formula, space group, theory, remark, result
Pd₆CuNiZn₄, "I4/mmm, #139", r2SCAN, "doubtful: a missing or small moment may come from starting with too little spin, or none", unit-cell volume 325.7 Å³; number of formula units Z 2
PbBiTh4N4, P-3m1, r2SCAN+rVV10, -, cell volume V 227.5 Å³; number of atoms in the cell 10
Cs₂SrPb₂Se₄, "C2/m, #12", LDA, -, unit cell volume (Z = 2) 607.0 Å³
Ga₄NP₂As, "I4̄2m, #121", HSE06, -, volume of the unit cell 291.0 Å³; number of formula units Z 2; volume per atom 18.19 Å³
TiIrPt₂, "P4/mmm, #123", r2SCAN, -, cell volume V 58.92 Å³; number of atoms in the cell 4
SrCaFeH₆, "F4̄3m, #216", PBEsol, -, volume of the conventional unit cell 366.1 Å³; number of formula units Z 4; volume per atom 10.17 Å³
Al₅Bi₂As₂Sb, "R3m, #160", r2SCAN, -, unit cell volume (hexagonal axes) 831.9 Å³; number of atoms in the cell 30; volume per atom 27.73 Å³
Ga₂Se₂Te, "R3m, #160", PBE+D3(BJ), -, "unit cell volume (hexagonal axes, 15 atoms) 344.1 Å³"